Calculations on MoSi2N4 on WTe2 with r²SCAN+rVV10 with HSE06 band edges yield a band offset CBM(top layer) − CBM(bottom layer) of -0.0557 eV.
With r²SCAN+rVV10 with HSE06 band edges, we obtain for a WTeS/HgI2 heterobilayer a band offset CBM(top layer) − CBM(bottom layer) of -0.519 eV.
With r²SCAN+rVV10 with HSE06 band edges, we obtain for a GeI2/ZrS3 heterobilayer a band offset CBM(top layer) − CBM(bottom layer) of 1.02 eV.
Calculations on an InOCl/Sb2Te3 heterobilayer with r²SCAN+rVV10 with HSE06 band edges yield a band offset CBM(top layer) − CBM(bottom layer) of 0.0607 eV.
With r²SCAN+rVV10 with HSE06 band edges, we obtain for a PtSeTe/HfSe2 heterobilayer (remark: unreliable, as it has next to no gap) a band offset CBM(top layer) − CBM(bottom layer) of 0.930 eV.
Calculations on a Bi2Te3/SnSe heterobilayer with r²SCAN+rVV10 with HSE06 band edges (remark: unreliable, as it has next to no gap) yield a band offset CBM(top layer) − CBM(bottom layer) of -1.70 eV.
Calculations on a BN/PtSe2 heterobilayer with r²SCAN+rVV10 with HSE06 band edges yield a band offset CBM(top layer) − CBM(bottom layer) of 3.02 eV.
With r²SCAN+rVV10 with HSE06 band edges, we obtain for a SnSe2/HfSeS heterobilayer a band offset CBM(top layer) − CBM(bottom layer) of -0.328 eV.